compound	space group	case	method	remark	Sommerfeld constant [mJ/(mol K²)]	measured
W<sub>7</sub>Rh<sub>6</sub>	R-3m, no. 166	-	PBEsol+DMFT	-	31.80	-
Pd<sub>3</sub>S	Cmcm, no. 63	-	PBEsol+DMFT	-	2.032	-
L12 Pd<sub>3</sub>Sn	Pm-3m, no. 221	ε<sub>biax</sub> = -3% in the (111) plane	PBEsol+DMFT	-	1.468	-
ordered TiSe<sub>0.5</sub>S<sub>0.5</sub>	P-6m2, no. 187	(1,1) superlattice	PBEsol+DMFT	-	1.032	-
V6PtIn	Pm-3	-	PBEsol+DMFT	-	47.184	-
PdNiSn<sub>4</sub>	P4/mmm, no. 123	-	PBEsol+DMFT	-	7.116	-
WV<sub>4</sub>Al	F-43m, no. 216	-	PBEsol+DMFT	-	41.100	-
trigonal WVS3Se	No. 156	-	PBEsol+DMFT	-	12.426	-
Ni<sub>6</sub>In<sub>2</sub>C	Fm-3m, no. 225	(111)-oriented surface, 4.3 Å thick	PBEsol+DMFT	-	13.815	-
La<sub>4</sub>RuZn	Cmmm, no. 65	-	PBEsol+DMFT	-	22.578	-
ZrTaFe<sub>2</sub>	P4/mmm, no. 123	-	PBEsol+DMFT	-	25.936	-
AuPd<sub>5</sub>	C2/m, no. 12	at a pressure of 16 GPa	PBEsol+DMFT	-	26.478	-
Zr<sub>2</sub>NiSi<sub>2</sub>	C2/m, no. 12	-	PBEsol+DMFT	-	9.030	-
CoAuSn	I4/mmm, no. 139	-	PBEsol+DMFT	-	9.249	-
La<sub>3</sub>Fe<sub>2</sub>O<sub>3</sub>P<sub>2</sub>	I4/mmm, no. 139	[100]–[001] shear strain: +3%	PBEsol+DMFT	-	14.28	-
L10 VIr	-	ε<sub>biax</sub> = -0.5% in the (100) plane	PBEsol+DMFT	-	6.576	-
ZrNiGe	Pnma	+2% uniaxial strain along [010], other dimensions held	PBEsol+DMFT	-	2.154	-
ZrCo<sub>2</sub>Sb<sub>2</sub>	P-3m1, no. 164	-	PBEsol+DMFT	-	12.355	-
TiInNi<sub>2</sub>O<sub>6</sub>	R3, no. 146	-	PBEsol+DMFT	-	66.37	-
TaW<sub>2</sub>Mo<sub>5</sub>	P4<sub>2</sub>/mmc, no. 131	-	PBEsol+DMFT	-	10.456	-
Zr3NiO	Cmcm	+1% uniaxial strain along [100]	PBEsol+DMFT	-	8.875	-
NbZnPt<sub>2</sub>	P4/mmm, no. 123	-	PBEsol+DMFT	-	9.596	-
SrRhNiBiSb	P4/nmm, no. 129	(1,1) superlattice	PBEsol+DMFT	doubtful: the k-mesh, or the interpolation on it, may be too coarse	8.870	-
Fe<sub>5</sub>Al<sub>6</sub>	Immm, no. 71	-	PBEsol+DMFT	-	92.17	-
RuZrVN<sub>2</sub>	R3m, no. 160	-	PBEsol+DMFT	-	25.935	-
hcp Ni	P6<sub>3</sub>/mmc, no. 194	[1-100]–[11-20] shear strain: +4.5%	PBEsol+DMFT	-	28.03	unstrained Ni (Fm-3m): Sommerfeld coefficient = 7 mJ/(mol K²) (ferromagnetic state, below Curie temperature)
VTaSi	I4/mmm	-	PBEsol+DMFT	-	9.096	-
Sr<sub>2</sub>Co<sub>4</sub>CuSb<sub>3</sub>	P-4m2, no. 115	-	PBEsol+DMFT	-	73.42	-
NaRhBr6	R-3	-	PBEsol+DMFT	-	17.536	-
Mn<sub>3</sub>Ir<sub>4</sub>	I4/mmm, no. 139	-	PBEsol+DMFT	-	35.406	-
TaCo<sub>6</sub>Al	P4/mmm, no. 123	-	PBEsol+DMFT	-	56.104	-
hexagonal Cr<sub>2</sub>N	-	at a pressure of 4 GPa	PBEsol+DMFT	-	12.186	-